monoclinic silver orthovanadate by HSE06 hybrid DFT → computed bandgap energy 2.05 eV
Ga2Te3 [Cc], start: r²SCAN by GW (G0W0@r²SCAN) → computed bandgap energy 1.60 eV; vs expt.: Ga2Te3 (F-43m): band gap = 1.1 eV (298 K)
Cs2KSb2Cl9 [P-3m1, No. 164] by r²SCAN+rVV10 → computed bandgap energy 2.46 eV